{"compound": "Li3NbO4", "space_group": "No. 217", "system": "Co_Li defect", "method": "r²SCAN with HSE06 band edges", "remark": "further charges may be stable", "zero phonon line (hole capture at charge 0) [eV]": 3.60, "relaxation energy (hole capture at charge 0) [eV]": 0.95, "mean phonon energy (hole capture at charge 0) [meV]": 69, "lower bound on the Huang Rhys factor (hole capture at charge 0)": 13.7, "classical barrier to nonradiative capture (hole capture at charge 0) [eV]": 1.86, "emission peak if radiative (hole capture at charge 0) [eV]": 2.66}
{"compound": "Sc2CF", "space_group": "No. 141", "method": "DFT-PBEsol", "bulk modulus [GPa]": 121}
{"compound": "HgC4N3H5Cl2", "space_group": "No. 11", "method": "r²SCAN+rVV10", "mean on site force constant (Hg) [N/m]": 92, "mean on site force constant (C) [N/m]": 828, "mean on site force constant (N) [N/m]": 694, "mean on site force constant (H) [N/m]": 244, "mean on site force constant (Cl) [N/m]": 57}
{"compound": "CuZn4", "space_group": "No. 8", "method": "DFT (r2SCAN)", "colour CIELAB (L*)": 84, "colour CIELAB (a*)": 8, "colour CIELAB (b*)": 0.00, "colour CIELAB (C*)": 8}
{"compound": "monoclinic HfO2", "system": "interstitial phosphorus (P_i) diffusion, q=+5", "method": "hybrid DFT (HSE06)", "migration barrier (within the (1 0 0) plane) [eV]": 2.43}
{"compound": "antifluorite Na2Te(110) grown on tetragonal CaO2(001)", "method": "r²SCAN+rVV10 with HSE06 band edges", "valence offset (film less substrate) [eV]": 1.65, "conduction offset (film less substrate) [eV]": -0.739}
{"compound": "KBr(001) covered by Zn(0001)", "method": "r²SCAN+rVV10", "remark": "this method failed a lab check: a work of adhesion's change between two substrates", "work of separation [J/m²]": 0.300, "work of adhesion (at most twice the metal's surface energy) [J/m²]": 0.299, "contact angle [degrees]": 119}
{"compound": "Pb4(CO3)Cl6·H2O", "space_group": "No. 11", "system": "neutral v_H defect, H-rich", "method": "r²SCAN+rVV10", "unrelaxed formation energy [eV]": 3.62}
{"compound": "Ca5Bi3", "space_group": "No. 193", "system": "neutral v_Ca defect (3-fold site), 32-atom cell, Ca-rich", "method": "r²SCAN+SOC", "remark": "doubtful: it includes the strain energy of another functional's geometry", "defect formation energy [eV]": 1.33}
{"compound": "rhombohedral K2LiAlF6", "space_group": "No. 166", "method": "DFT (r2SCAN)", "shear modulus [GPa]": 31.4, "Young's modulus [GPa]": 78.4, "Poisson ratio": 0.25, "density [g/cm³]": 3.04, "hydrostatic bulk modulus [GPa]": 52.0, "universal anisotropy index": 0.16, "measured": "K2LiAlF6 (high-temperature form, P3m1): density 2.998 g/cm³ (single crystal, X-ray density, X-ray diffraction)"}
{"compound": "CaCuVTe3", "space_group": "P21/m", "method": "r²SCAN+rVV10", "vibrational free energy (50 K) [meV/atom]": 22, "vibrational free energy (100 K) [meV/atom]": 16, "vibrational free energy (200 K) [meV/atom]": -10, "vibrational free energy (298 K) [meV/atom]": -47, "vibrational free energy (600 K) [meV/atom]": -206, "vibrational free energy (1000 K) [meV/atom]": -476}
{"compound": "stibnite Sb2S3", "space_group": "Pnma", "method": "hybrid DFT (HSE06)", "calculated least direct gap [eV]": 1.97, "calculated band gap with spin-orbit coupling [eV]": 1.77, "calculated least direct gap with spin-orbit coupling [eV]": 1.83, "measured": "smallest direct gap 1.72 eV (single crystal, optical absorption), band gap 1.7 eV (0 K)"}